Crystal	Symmetry	Theory	Result
Sc3TiNb3N8	R-3m	r²SCAN	shortest Ti–N bond length 2.07 Å; shortest Nb–N bond length 2.16 Å; shortest Sc–N bond length 2.19 Å
Ir3MgLa2Ge4	P-4m2, No. 115	r²SCAN	shortest Ir–Ge bond length 2.46 Å; shortest Mg–Ge bond length 2.63 Å; shortest La–Ge bond length 3.28 Å
C15H10Br2N2O2	P-1	r²SCAN+rVV10	shortest C–H bond length 1.08 Å; shortest C–N bond length 1.32 Å; shortest C–O bond length 1.35 Å; smallest carbon–carbon separation d_min 1.36 Å; shortest C–Br bond length 1.89 Å
RuSc3B7	Cmcm, No. 63	r²SCAN	smallest boron–boron separation d_min 1.76 Å; shortest Ru–B bond length 2.24 Å; shortest Sc–B bond length 2.47 Å
Ca2Si5N8	P21, No. 4	r²SCAN	shortest Si–N bond length 1.67 Å; shortest Ca–N bond length 2.40 Å
SnGaRhRu	F-43m, No. 216	r²SCAN	shortest Rh–Ga bond length 2.70 Å; shortest Ru–Ga bond length 2.70 Å; shortest Ru–Sn bond length 2.70 Å
LiYbC2O6	C2/c, No. 15	r²SCAN	shortest C–O bond length 1.27 Å; shortest Li–O bond length 1.85 Å; shortest Yb–O bond length 2.34 Å
SnAl3Ag4La2	P-4m2, No. 115	r²SCAN	shortest Ag–Al bond length 2.55 Å; shortest Ag–Sn bond length 2.75 Å; shortest La–Ag bond length 3.40 Å